- Li2S(110) [Fm-3m] covered by NaCl(100) [Fm-3m]: r2SCAN+rVV10 with HSE06 band edges Ev(NaCl) - Ev(Li2S) -2.81 eV, Ec(NaCl) - Ec(Li2S) -0.449 eV
- chalcopyrite CuGaS2 (I-42d): r2SCAN enthalpy of formation -0.72 eV/atom
- Pu(TeO3)2 (P21/c): r2SCAN+U average Bader volume per Pu atom 15.8 Å^3, average Bader volume per Te atom 18.3 Å^3, average Bader volume per O atom 14.2 Å^3
- La2Tc2Br (P63/mmc): r2SCAN+rVV10 optical dielectric constant (real part, 633 nm) 4.3, dielectric loss factor ε″ at 633 nm wavelength 14